When MnCr2V8 (C2/m, no. 12) is calculated with r2SCAN meta-GGA, the volumetric mass density is 6.73 g cm⁻³.
When Sr5Si2P (I4/mcm, no. 140) is calculated with r2SCAN meta-GGA, the mean atomic volume is 30.9 Å3/atom.
We ran r2SCAN meta-GGA on PtPd14Mg (P4/mmm, no. 123) and found that its Js is 0.23 T and its spin polarisation at the Fermi level is -49 %.
We ran r2SCAN+rVV10 on Cu3MgBa2Sb4 (P-4m2, no. 115) and found that its mean atomic volume is 24.6 Å3/atom.
When the (112) surface plane of VAlO4 (I-4, no. 82) (outermost layer half a plane of O, subsurface 2 O and AlV, from the bulk band edges) is calculated with r2SCAN meta-GGA, the surface ionization energy is 8.89 eV.
When SnLi8GeO8 (Amm2, no. 38) (+1.5% shear, axes [010] and [001]) is calculated with G0W0+BSE, the lowest direct exciton binding energy is 1.052 eV, the energy of the lowest optically active exciton is 5.043 eV, the photon energy at which the absorption coefficient reaches 10 μm⁻¹ is 4.917 eV, the optical reflectance for 589 nm light is 7.845 % and the 589 nm refractive index is 1.778.
When the interface between Pb(111) and BaF2(111) is calculated with r2SCAN+rVV10 with HSE06 band edges, the Ec − EF at the interface is 3.52 eV.
We ran r2SCANh on AlAg2NaF6 (Fm-3m, no. 225) and found that its calculated lowest direct bandgap is 4.175 eV.
When the point defect Cl_S in Ga2BiS4 (P4/nnc, no. 126) is calculated with HSE06 hybrid DFT, the (-/+) CTL above the VBM is 2.31 eV and the (-/+) CTL below the CBM is 0.99 eV.
When CuLaOTe (P4/nmm, no. 129) is calculated with r2SCAN meta-GGA, the 5d-projected electron count per La site in the occupied bands is 1.4, the La 5d-band center vs. VBM (occupied states) is -4.33 eV, the 4f-projected electron count per La site in the occupied bands is 0.2, the La 4f-band center vs. VBM (occupied states) is -3.32 eV, the 3d-projected electron count per Cu site in the occupied bands is 9.9 and the Cu 3d-band center vs. VBM (occupied states) is -2.46 eV.
When Ba5As2OSe (P4/mmm, no. 123) is calculated with r2SCAN meta-GGA, the heat of formation is -1.87 eV/atom.
We ran r2SCAN meta-GGA on LaPt6Ga4 (P-6m2) (remark: metallic, and in good metals electrons carry most of the heat) and found that its Pugh's ratio B/G is 3.88, its longitudinal elastic wave velocity (vl) is 4.06 km s⁻¹, its transverse sound velocity is 1.78 km s⁻¹, its Debye sound velocity vD is 2.01 km s⁻¹, its θD is 233 K and its minimal lattice thermal conductivity (k_min) is 0.65 W m-1 K-1.